Y6CoS4 (Cmcm) / r2SCAN / shortest Y–S distance: 2.72 Å / shortest Y–Co distance: 2.83 Å
As2Se2S (R3m, rhombohedral) / r²SCAN+rVV10 / shortest As–S distance: 2.52 Å / shortest As–Se distance: 2.60 Å
Y3Mg7Ir4 (C2/m) / r2SCAN / shortest Mg–Ir distance: 2.61 Å / shortest Y–Ir distance: 2.90 Å
strontium iridium gallium germanide (SrIr2GaGe) (P4/nmm, tetragonal) / r2SCAN / shortest Ir–Ge distance: 2.49 Å / shortest Ir–Ga distance: 2.54 Å / shortest Sr–Ir distance: 3.24 Å